DFT results

At the r2SCAN meta-GGA level, rhombohedral Mg2RhCu2 (R-3m, no. 166) shows a field gradient Vzz (Cu) of -2.44 ×10²¹ V/m², a field gradient's asymmetry (Cu) of 0.00, a quadrupole coupling size (Cu) of 13.0 MHz and a highest NQR line (Cu) of 6.50 MHz. According to r2SCAN meta-GGA, monoclinic lithium dysprosium tetraphosphate (LiDyP4O12) (C2/c, no. 15) has a field gradient Vzz (Li) of -0.172 ×10²¹ V/m², a field gradient's asymmetry (Li) of 0.29, a quadrupole coupling size (Li) of 0.166 MHz and a highest NQR line (Li) of 0.084 MHz. According to r2SCAN meta-GGA, tetragonal sodium tetrathiostannate (Na4SnS4) (P-42_1c, no. 114) has a field gradient Vzz (Na) of -0.83 ×10²¹ V/m², a field gradient's asymmetry (Na) of 0.52, a quadrupole coupling size (Na) of 2.08 MHz, a highest NQR line (Na) of 1.09 MHz, a field gradient Vzz (Sn) of 2.97 ×10²¹ V/m² and a field gradient's asymmetry (Sn) of 0.00. According to r2SCAN meta-GGA, trigonal CaRhIrP2 (P3_221, no. 154) has a field gradient Vzz (P) of -3.41 ×10²¹ V/m² and a field gradient's asymmetry (P) of 0.45.